Calculated properties

PET-OMAD-S (machine-learned potential) gives AlV3 [Cmcm, #63] a unit cell volume of 215.5 Å³ and a number of atoms in the cell of 16. MACE-MPA-0 (machine-learned potential) gives AlBiGa2N4 [Ama2, #40] a unit cell volume (Z = 4) of 426.9 Å³. r²SCAN+rVV10 gives C26H24CoN10O4S4 [P-1] a unit cell volume (69 atoms) of 714.1 Å³. r²SCAN predicts that CdCs2Se8Sn3 [P212121, #19] has a unit cell volume of 1985 Å³ and a number of formula units Z of 4. SevenNet-l3i5 (machine-learned potential) gives Ag3Cd2Pd3 [Fmmm, #69] a unit cell volume of 558.2 Å³ and a number of formula units Z of 4. PBEsol gives As2GeMg [P-4m2, #115] a unit cell volume of 98.54 Å³, a number of formula units Z of 1 and a volume per atom of 24.64 Å³. PBE predicts that orthorhombic tridymite (O2Si) [C2221, #20] has a unit cell volume (Z = 8) of 377.3 Å³. PBE predicts that ordered SnS0.5Te0.5 [C2/m, #12] has a unit cell volume of 708.5 Å³ and a number of atoms in the cell of 24.